First-principles data

When SrPbZrTiO6 in I-4 is calculated with SevenNet-l3i5 (machine-learned potential), the cell volume V is 268.2 Å³ and the number of formula units Z is 2.

We ran r2SCAN on anatase titanium dioxide in I4₁/amd and found that its cell volume V is 136.8 Å³ and its number of formula units Z is 4.

When HfZr3Mo2Si4 in Immm is calculated with PBEsol, the cell volume V is 665.3 Å³ and the number of formula units Z is 4.

We ran optB86b-vdW on InAsTe₃ in P2₁/m and found that its cell volume V is 298.4 Å³ and its number of atoms in the cell is 10.